Computed values

r2SCAN+rVV10 predicts that monoclinic ZnIn2TeS3 (space group P2/m, monoclinic) has a volume of the conventional unit cell (14 atoms) of 355.3 Å³. PET-OMat-S (machine-learned potential) gives tetragonal CoPt8 (space group I4/mmm, tetragonal) a unit cell volume (Z = 2) of 273.5 Å³. r2SCAN gives delta-AuSn (space group P63/mmc) a volume of the unit cell (4 atoms) of 92.00 Å³. r2SCAN predicts that Ta2Fe4GaAl (space group P4/mmm) has a unit-cell volume of 100.6 Å³, a number of formula units Z of 1 and a volume per atom of 12.57 Å³. PBE gives trigonal LiCaAlF6 (space group P-31c, trigonal) a cell volume of 218.1 Å³ and a number of atoms in the cell of 18. r2SCAN gives rhombohedral CaNi3 (space group R-3m, rhombohedral) a unit cell volume (hexagonal axes) of 510.1 Å³, a number of formula units Z of 9 and a volume per atom of 14.17 Å³. OFR2 gives T2-MgAl2C2 (space group P-3m1, trigonal) a unit-cell volume (5 atoms) of 56.92 Å³. r2SCAN gives cubic LiMgPdSn (space group F-43m, cubic) a unit cell volume (Z = 4) of 269.1 Å³ and a volume per atom of 16.82 Å³. r2SCAN-L gives monoclinic Ca2Sn3O8 (space group C2/m, monoclinic) a unit cell volume of 363.4 Å³ and a number of atoms in the cell of 26. r2SCAN+rVV10 gives rhombohedral Mg2SeS (space group R-3m, rhombohedral) a unit cell volume (hexagonal axes) of 226.3 Å³ and a number of formula units Z of 3. HSE06 predicts that tetragonal GdAg2Si2 (space group I4/mmm, tetragonal) has a volume of the unit cell of 186.6 Å³ and a number of atoms in the cell of 10. PBEsol predicts that Nb3MoO8 (space group C222) has a conventional cell volume (Z = 2) of 274.3 Å³. r2SCAN+rVV10 predicts that orthorhombic C4H8AgNO2S (space group P212121, orthorhombic) has a volume of the conventional unit cell (Z = 4) of 639.2 Å³. AM05 gives tetragonal Ba2TiSnO6 (space group P4/mmm, tetragonal) a unit cell volume of 134.7 Å³ and a number of formula units Z of 1. r2SCAN predicts that orthorhombic UMnAl (space group Imma, orthorhombic) has a unit cell volume (Z = 4) of 208.4 Å³ and a volume per atom of 17.37 Å³. r2SCAN+rVV10 gives tetragonal Na3Li7S5 (space group I4mm, tetragonal) a unit cell volume of 490.5 Å³ and a number of atoms in the cell of 30.